Computed values

At the r²SCAN level, CaNi4Al2 in No. 136 shows a cell volume V (Z = 2) of 196.7 Å³. At the AM05 level, SrNi2Zn2 in No. 69 shows a unit cell volume of 341.1 Å³, a number of atoms in the cell of 20 and a volume per atom of 17.05 Å³. At the MACE-MPA-0 (machine-learned potential) level, In4TeSeS2 in No. 6 (remark: doubtful: it relaxed to a cell whose proportions differ from the given one's by over 8%) shows a volume of the conventional unit cell of 230.6 Å³ and a number of formula units Z of 1. At the GGA-PBE level, Y3Pd4 in No. 148 shows a unit-cell volume (hexagonal axes) of 878.9 Å³, a number of formula units Z of 6 and a volume per atom of 20.93 Å³. According to HSE, TiNbRu3Ag in No. 38 has a unit-cell volume of 178.4 Å³, a number of atoms in the cell of 12 and a volume per atom of 14.87 Å³. According to rVV10, beta-TiBr3 in No. 193 has a unit cell volume of 223.4 Å³ and a number of atoms in the cell of 8. According to r²SCAN, BaSO3 in No. 11 has a volume of the unit cell of 163.7 Å³, a number of atoms in the cell of 10 and a volume per atom of 16.37 Å³. According to r²SCAN, SrAgZn in No. 44 has a unit cell volume of 294.8 Å³, a number of atoms in the cell of 12 and a volume per atom of 24.56 Å³. According to HSE06+D3(BJ), TiSnPtSe6 in No. 156 has a conventional cell volume (Z = 1) of 195.4 Å³. At the r²SCAN level, PtCu3 in No. 221 shows a volume of the unit cell (Z = 1) of 50.24 Å³. At the r2SCAN+D3(BJ)+SOC level, Al2B2AsP3 in No. 6 shows a cell volume (8 atoms) of 129.1 Å³. At the LDA level, NiSi in P4/nmm shows a volume of the conventional unit cell of 44.24 Å³ and a number of formula units Z of 2.